[HSE06 + SOC] silver(I) disulfate in P-1, n-type conduction: peak τ-scaled power factor σS²/τ at room temperature = 3.0 ×10¹⁰ W/(m K² s), peak τ-scaled power factor σS²/τ at 600 K = 8.2 ×10¹⁰ W/(m K² s), peak τ-scaled power factor σS²/τ at 900 K = 15 ×10¹⁰ W/(m K² s)
[r²SCAN+rVV10] titanium(0001) contact to 1L hafnium disulfide (remark: the sheet didn't stay whole): unrelaxed work of adhesion = 3.52 J/m^2, vertical distance between the monolayer and the surface = 1.81 Å, WF of the contact = 4.70 eV, vacuum level change (sheet-covered minus bare surface) = 0.234 eV
[r²SCAN+rVV10] TlAcS2 in R-3m: elastic constant C11 = 80.8 GPa, elastic constant C12 = 28.7 GPa, elastic constant C13 = 31.3 GPa, elastic constant C33 = 52.2 GPa, elastic constant C44 = 23.9 GPa, elastic constant C14 = 9.8 GPa
[r2SCAN meta-GGA] BaCr4Sb2O12 in I4/m, 121Sb Mössbauer effect: Sb isomer shift δ (vs. InSb) = 7.33 mm/s, Sb quadrupole coupling constant = -2.16 mm/s, electric field gradient (EFG) Vzz at antimony nuclei = 4.93 ×10²¹ V/m², Sb-site field-gradient asymmetry parameter = 0.30
[HSE06 hybrid DFT] Nb6ReAl in Pm-3 (remark: doubtful: it includes the strain energy of another functional's geometry): formation enthalpy = -0.27 eV/atom
[r²SCAN, against HSE06's band edges] BeSiAs2 in P-4m2, interstitial H: donor ionization energy = 0.57 eV, acceptor charge transition level referenced to the VBM = 0.74 eV, energy separation between the deepest defect level and the nearest band edge = 0.57 eV, ΔE_form(H_i, q = +1) at the VBM = 1.37 eV
[r²SCAN+rVV10] K6IBr3Cl2 in C2/m: unsigned quadrupole coupling constant (QCC) of Cl = 0.383 MHz, highest NQR transition frequency for Cl = 0.193 MHz
[r2SCAN meta-GGA] Mg5Ga5Sn in P-6m2: electric field gradient (EFG) Vzz at tin nuclei = 1.95 ×10²¹ V/m², Sn-site field-gradient asymmetry parameter = 0.00
[r²SCAN + SOC] FeAs4 in C2/m: spin-splitting energy ΔE (VB) = 0.00 meV, valence-band linear Rashba/Dresselhaus spin-splitting coefficient = 0.00 eV Å, spin-orbit-induced spin splitting in the conduction band = 0.00 meV, k-linear conduction-band spin-splitting coefficient = 0.00 eV Å
[r2SCAN meta-GGA] SrCu2P2 in P4/nmm: wavelength at the reflectance minimum = 530 nm, minimum reflectance of the dip = 23 %
[r²SCAN+rVV10] interface between nickel monoaluminide (110) and B-ended dimolybdenum boride (001) (CuAl2 type): W_sep = 3.69 J/m^2, adhesion work (no more than twice the surface energy of the metal) = 3.69 J/m^2, wetting angle = 32 degrees, interface distance d_int = 1.57 Å
[r2SCAN meta-GGA] La3Au2Ga9 in Immm: resistivity–mean free path product along the worst axis = 27.8 ×10⁻¹⁶ Ω m²
[MS2] Ti2AlC MAX phase in P6_3/mmc: electronic density of states near the Fermi level (within about 0.4 eV) = 0.388 states/eV per atom
[r2SCAN meta-GGA] CoIrZnAl(110) surface in F-43m (remark: on (110), O next to Al, H to Ir): activation barrier Ea for H2O(ads) dissociation calculated with the r2SCAN functional = 0.41 eV, r2SCAN transition-state energy for H2O dissociation = -0.14 eV
[r2SCAN meta-GGA] Y3Ir(100) surface in Pnma, terminated by 2 Y, with Ir beneath: change in distance of the outermost Y atoms from the slab midplane on relaxation = -0.34 Å
[r²SCAN+rVV10] C10H14N2O6S2 in P2_1/c: per-atom electron population of the occupied N(2p) states = 4.2, band center ε_2p − E_VBM of occupied N states = -7.58 eV, per-atom electron population of the occupied S(3p) states = 1.5, band center ε_3p − E_VBM of occupied S states = -6.97 eV
[r2SCAN meta-GGA] Mg4Al3 in P6_3/m: real relative permittivity (n² − k²) at 633 nm = -38, imaginary part of the dielectric constant at a wavelength of 633 nm = 16
[r²SCAN with HSE06 band edges] Ba2Y(CO3)2F3 in Pbcn, Zr on Y's site, in the growth that favours it most: formation energy at the VBM for charge state +1 = -3.06 eV, formation energy at the VBM for charge state 0 = 2.25 eV, formation energy at the VBM for charge state -1 = 8.13 eV, formation energy at the VBM for charge state -2 = 14.69 eV, formation energy at the VBM for charge state -3 = 20.50 eV
[r²SCAN+U] Co-Cl boracite (Co3B7O13Cl) in R3c: unsigned quadrupole coupling constant (QCC) of Cl = 4.52 MHz, highest NQR transition frequency for Cl = 2.26 MHz
[r²SCAN+rVV10 with HSE06 band edges] 2H-tungsten(IV) selenide, interstitial Ti, in the growth regime where the defect forms most readily (remark: further charges may be stable): formation energy at the VBM for charge state +4 = 3.00 eV, formation energy at the VBM for charge state +3 = 2.81 eV, formation energy at the VBM for charge state +2 = 2.49 eV, formation energy at the VBM for charge state +1 = 3.36 eV
[PET-OMat-S (machine-learned potential)] TbPtSb in F-43m: formation enthalpy = -1.21 eV/atom
[HSE06 hybrid DFT] V2Au in C2/m, +1% biaxial strain in the (100) plane: V/N = 14.7 Å³/atom
[HSE06 hybrid DFT] La4MgMn3O12 in P-1: calculated Eg (one spin channel) = 4.82 eV
[DD-RSH-CAM] zinc aluminate spinel, Li-for-Zn substitution (remark: further charges may be stable): ZPL position for electron capture by a center of charge 0 = 5.86 eV, lattice reorganization energy λ (e⁻ capture, initial q = 0) = 1.73 eV, mean energy of the phonons coupled to electron capture by a center of charge 0 = 75 meV, lower-bound estimate of the Huang–Rhys parameter S for electron trapping in charge state 0 = 23.2, classical barrier for nonradiative electron capture in the 0 charge state = 2.45 eV, emission peak energy for radiative electron capture in charge state 0 = 4.13 eV